Compound & Symmetry & Case & Functional & Result \\
\hline
SrAg3 & R-3m, rhombohedral & - & optB88-vdW & calculated bandgap energy 0.00 eV \\
Cs2PbZn2S4 & C2/m, monoclinic & - & r2SCAN+rVV10 & enthalpy of formation -1.08 eV per atom \\
Ti2VAu & P4/mmm & - & r2SCAN & enthalpy of formation -0.28 eV per atom \\
Ca2Ir2Al3 & C2/m & - & r2SCAN & bare Drude plasma energy 3.57 eV; lowest of the three principal unscreened plasma energies 2.36 eV; lowest volume plasmon energy E_p 15.24 eV; quasi-static Q_LSPR (−ε_1/ε_2) at 633 nm 0.39; absorptance averaged over the solar spectrum in the opaque limit 44 %; visible light transmission (VLT) through a 10 nm film 39 % \\
Sn4Sb3Se & Cmmm & - & r2SCAN+rVV10 & elastic stiffness C44 17.4 GPa; elastic stiffness C55 51.0 GPa; elastic stiffness C66 17.6 GPa \\
K7(P6O18)(NO3)·H2O & P1, triclinic & - & r2SCAN & elastic stiffness C44 14.8 GPa; elastic stiffness C55 14.4 GPa; elastic stiffness C66 14.8 GPa; elastic stiffness C14 4.6 GPa; elastic stiffness C15 -4.9 GPa; elastic stiffness C16 0.6 GPa \\
GaSbO4 & Cmmm & electrons & r2SCAN with spin–orbit coupling & Seebeck coefficient at 600 K and a carrier concentration of 1e+18 cm⁻³ -404 μV/K; Seebeck coefficient at 600 K and a carrier concentration of 1e+19 cm⁻³ -214 μV/K; Seebeck coefficient at 600 K and a carrier concentration of 1e+20 cm⁻³ -71 μV/K \\
SrCaO2 & I4_1/amd, tetragonal & vacant calcium site (Va_Ca) & r2SCAN with HSE06 band edges & PL band width W(300 K) for electron capture by the -1 state 0.57 eV \\
ScPd2Ga & Fm-3m, cubic & - & r2SCAN & plasma energy 6.01 eV; Fermi-surface rms average of v_F 6.86 ×10⁵ m/s; ρ_0λ product 9.47 ×10⁻¹⁶ Ω m² \\
CsAsCl4 & P2_1, monoclinic & - & r2SCAN+rVV10 & E above hull 58 meV per atom; atomization energy per atom 2.91 eV per atom; mass density 3.07 g/cm3 \\
CaRu2As2 & I4/mmm, tetragonal & electrons & HSE06 with spin–orbit coupling & highest power factor normalised by the relaxation time at 300 K 0.029 ×10¹⁰ W/(m K² s); highest power factor normalised by the relaxation time at 600 K 0.11 ×10¹⁰ W/(m K² s); highest power factor normalised by the relaxation time at 900 K 0.22 ×10¹⁰ W/(m K² s) \\
Ba2Th3N4 & P-3m1, trigonal & - & r2SCAN, for the best-conducting or the mean polarisation & energy of the first plasmon for the polarisation of highest conductivity or averaged over polarisations 2.18 eV \\
TiPt9Cu2 & I4/mmm, tetragonal & ordering with I4/mmm symmetry, 56% of pairs unlike & r2SCAN & enthalpy of formation -0.41 eV per atom \\
(0001) Ru3Ir surface & P6_3/mmc, hexagonal & - & r2SCAN & work function φ 5.18 eV \\
NdAsO4 & I4_1/a, tetragonal & - & r2SCAN & enthalpy of formation -2.57 eV per atom \\
Mg2ZrN2 & P-3m1 & -3% uniaxial strain along [0001] & HSE06 & electronic density of states near the Fermi level (within about 0.2 eV) 0.162 states/eV per atom; energy relative to the unstrained structure 9.459 meV per atom; tension-positive uniaxial stress -7.494 GPa \\